DFT results

With PET-OMat-S (machine-learned potential), we obtain for TlNiTe [C2/m] a cell volume of 311.0 Å³, a number of formula units Z of 4 and a volume per atom of 25.92 Å³.